- Ta4NbGeB2 in I4/mcm: r2SCAN per-atom electron population of the occupied Ge(4p) states 3.0, occupied Ge 4p band centre relative to EF -3.77 eV, per-atom electron population of the occupied B(2p) states 2.6, occupied B 2p band centre relative to EF -3.45 eV
- YSrSi3 in Cmcm: r2SCAN per-atom electron population of the occupied Y(4d) states 2.2, occupied Y 4d band centre relative to EF -2.67 eV, per-atom electron population of the occupied Si(3p) states 3.1, occupied Si 3p band centre relative to EF -3.89 eV
- Cu2K2RbCl6 in C2/m: r2SCAN+U+rVV10 per-atom electron population of the occupied Rb(4p) states 6.0, occupied Rb 4p band centre relative to EF -9.84 eV, per-atom electron population of the occupied K(3p) states 6.0, occupied K 3p band centre relative to EF -12.76 eV, per-atom electron population of the occupied Cu(3d) states 9.6, occupied Cu 3d band centre relative to EF -2.65 eV
- GaCu2BS4 in I-4: r2SCAN per-atom electron population of the occupied S(3p) states 4.6, mean energy of the filled sulfur 3p states measured from the valence band edge -4.51 eV
- Pt5Tl2S6 in P2_1/c: r2SCAN per-atom electron population of the occupied Tl(6s) states 1.9, mean energy of the filled thallium 6s states measured from the valence band edge -4.54 eV, per-atom electron population of the occupied Tl(6p) states 1.1, per-atom electron population of the occupied Pt(5d) states 8.6, mean energy of the filled platinum 5d states measured from the valence band edge -2.79 eV, per-atom electron population of the occupied S(3p) states 4.4
- AlIr5La2B2 in P4/mbm: r2SCAN per-atom electron population of the occupied Al(3p) states 2.3, occupied Al 3p band centre relative to EF -3.69 eV, per-atom electron population of the occupied B(2p) states 2.5, occupied B 2p band centre relative to EF -4.92 eV
- H3OCdCl3 in Pnma: r2SCAN+rVV10 per-atom electron population of the occupied Cl(3p) states 5.6, mean energy of the filled chlorine 3p states measured from the valence band edge -1.36 eV
- TlRb4Br6 in P4/mnc: r2SCAN+rVV10 per-atom electron population of the occupied Rb(4p) states 6.0, occupied Rb 4p band centre relative to EF -10.43 eV, per-atom electron population of the occupied Tl(6s) states 1.6, occupied Tl 6s band centre relative to EF -4.94 eV, per-atom electron population of the occupied Tl(6p) states 1.2, per-atom electron population of the occupied Br(4p) states 5.6
- Bi2Mg4RbAs in P4/mmm: r2SCAN+rVV10 per-atom electron population of the occupied Rb(4p) states 6.0, mean energy of the filled rubidium 4p states measured from the valence band edge -11.71 eV, per-atom electron population of the occupied Bi(6s) states 1.9, mean energy of the filled bismuth 6s states measured from the valence band edge -10.13 eV, per-atom electron population of the occupied Bi(6p) states 4.7, mean energy of the filled bismuth 6p states measured from the valence band edge -1.45 eV
- Co2LiP3O10 in P2_1/m: r2SCAN+U per-atom electron population of the occupied Co(3d) states 7.2, mean energy of the filled cobalt 3d states measured from the valence band edge -2.37 eV, per-atom electron population of the occupied P(3p) states 1.1, mean energy of the filled phosphorus 3p states measured from the valence band edge -6.39 eV, per-atom electron population of the occupied O(2p) states 5.1, mean energy of the filled oxygen 2p states measured from the valence band edge -3.90 eV
- TaSe2I2 in C2/m: r2SCAN+rVV10 per-atom electron population of the occupied Ta(5d) states 3.9, per-atom electron population of the occupied Se(4p) states 4.1, mean energy of the filled selenium 4p states measured from the valence band edge -3.89 eV, per-atom electron population of the occupied I(5p) states 5.2, mean energy of the filled iodine 5p states measured from the valence band edge -2.71 eV
- C8H20N2O4 in P-1: r2SCAN+rVV10 per-atom electron population of the occupied N(2p) states 3.9, mean energy of the filled nitrogen 2p states measured from the valence band edge -5.99 eV